Calculated properties

1. TaTiNdO6 in P312: r2SCANh (remark: without LO-TO splitting) ω_max(Γ) 773 cm-1
2. cubic BaFeO3 in Pm-3m, at 3 GPa: PET-OMat-S (machine-learned potential) (remark: without LO-TO splitting) ω_max(Γ) 443 cm-1
3. Zn3Hg2Cd3S8 in P3m1, P = 1.5 GPa: r²SCAN (remark: without LO-TO splitting) ω_max(Γ) 345 cm-1
4. AuTi3 in P4/mmm, (001) plane strained biaxially by +1%: PET-OMAD-S (machine-learned potential) (remark: without LO-TO splitting) ω_max(Γ) 268 cm-1
5. AgGeP in R3m: BEEF-vdW (remark: without LO-TO splitting) ω_max(Γ) 403 cm-1
6. GaCrB2O6 in R-3: r2SCAN+U (remark: without LO-TO splitting) ω_max(Γ) 1257 cm-1
7. half-Heusler IrNbGe: GGA-PBEsol (remark: without LO-TO splitting) ω_max(Γ) 222 cm-1
8. CH4LiO3P in P2_1/c: r2SCAN+rVV10 (remark: without LO-TO splitting) ω_max(Γ) 3124 cm-1
9. BiAu5 in P2/m: WC (remark: without LO-TO splitting) ω_max(Γ) 145 cm-1
10. Rb6OPo2 in P-3m1: PET-MAD-S 1.6 (machine-learned potential) (remark: without LO-TO splitting) ω_max(Γ) 265 cm-1
11. CuAl2-type FeGe2: HSE (remark: doubtful; without LO-TO splitting) ω_max(Γ) 274 cm-1
12. Sr3TeSe2 in P-3m1: r2SCAN+rVV10 (remark: without LO-TO splitting) ω_max(Γ) 180 cm-1
13. WSTe in R3m, (0001) plane strained biaxially by +2%: rVV10 (remark: without LO-TO splitting) ω_max(Γ) 370 cm-1
14. Cs2SnSbH in P21/m: r2SCAN+rVV10 (remark: without LO-TO splitting) ω_max(Γ) 1454 cm-1
15. Au4SnSiBi4 in Pm, +1.5% biaxial strain in the (001) plane: PET-MAD-S 1.6 (machine-learned potential) (remark: without LO-TO splitting) ω_max(Γ) 310 cm-1
16. CuIr in I4_1/amd: HSE (remark: without LO-TO splitting) ω_max(Γ) 232 cm-1
17. Ag2CaGeSe4 in I222: r2SCAN+rVV10 (remark: has imaginary modes; without LO-TO splitting) ω_max(Γ) 278 cm-1
18. Al2Ga2In3P7 in I-4m2: PET-MAD-S 1.6+D3(BJ) (machine-learned potential) (remark: without LO-TO splitting) ω_max(Γ) 456 cm-1
19. Fe2Co5Ge in Pbam: GGA-PBEsol (remark: without LO-TO splitting) ω_max(Γ) 309 cm-1
20. HfPdCuSn in F-43m: DFT-LDA (remark: without LO-TO splitting) ω_max(Γ) 166 cm-1
21. Sr3V2O8 in R-3m: GGA-PBEsol (remark: without LO-TO splitting) ω_max(Γ) 889 cm-1
22. Pd2Ta in Immm: HSE (remark: without LO-TO splitting) ω_max(Γ) 210 cm-1
23. MnGe2SeTe2 in I4/mmm: GGA-PBEsol (remark: not the ground state; without LO-TO splitting) ω_max(Γ) 176 cm-1
24. GaInTe2 in P3m1: rVV10 (remark: without LO-TO splitting) ω_max(Γ) 228 cm-1